Calculated properties

monoclinic CuHg2InSe4 (copper mercury indium selenide) (Cm, No. 8), interstitial aluminum by a hydrogen-like model (on r2SCAN+rVV10's band mass) (remark: a hydrogen-like estimate) → donor ionization energy 0.01 eV, deepest defect level measured from the nearest band edge 0.06 eV
orthorhombic discandium trisulfide (Sc2S3) (Fddd, No. 70), vanadium-for-scandium substitution by r2SCAN, against HSE06's band edges → donor ionization energy 1.45 eV, acceptor energy level E_A measured from the top of the valence band 1.39 eV, deepest defect level measured from the nearest band edge 0.61 eV
tetragonal ordered CdTe0.5Se0.5 (P-4m2, No. 115), tin-for-selenium substitution by r2SCAN+rVV10, against HSE06's band edges → donor ionization energy 0.92 eV, acceptor energy level E_A measured from the top of the valence band 1.12 eV, deepest defect level measured from the nearest band edge 0.43 eV, photon energy ħω_max at the maximum of the defect emission band 0.68 eV, classical carrier capture barrier ΔE_b 0.48 eV
monoclinic Bi2O2(SO4) (C2/c, No. 15), interstitial magnesium by r2SCAN, against HSE06's band edges → donor ionization energy 1.05 eV, deepest defect level measured from the nearest band edge 1.05 eV
orthorhombic zinc tantalate, interstitial sodium by r2SCAN, against HSE06's band edges → donor ionization energy 0.29 eV, deepest defect level measured from the nearest band edge 0.29 eV
triclinic CaSi2O5, interstitial sodium by r2SCAN, against HSE06's band edges → donor ionization energy 1.54 eV, deepest defect level measured from the nearest band edge 1.54 eV
monoclinic Cu2CdGeTe2S2 (C2, No. 5), interstitial nickel by r2SCAN, against HSE06's band edges → donor ionization energy 0.67 eV, deepest defect level measured from the nearest band edge 0.37 eV